TmBi2O4Cl (001) (P4/mmm), terminated by a half-occupied layer of Cl over Bi, from the bulk band edges by HSE (remark: 4f levels left out) → conduction band minimum below the vacuum level 4.84 eV
Sr6Fe(CN2)2N3 (010) (P21212), terminated by a half-occupied layer of N over C, N, Sr, Sr, SrN, FeN, SrN, Sr, Sr, N, C, 2 N and C, from the bulk band edges by HSE → conduction band minimum below the vacuum level 1.35 eV
half-Heusler TiIrSb (100), terminated by Ir over TiSb, from the bulk band edges by r²SCAN → conduction band minimum below the vacuum level 3.81 eV
Dy2Co(SO4)2(TeO3)2 (010) (P-1), terminated by O over O and OTe, from the bulk band edges by HSE (remark: 4f levels left out) → conduction band minimum below the vacuum level 2.76 eV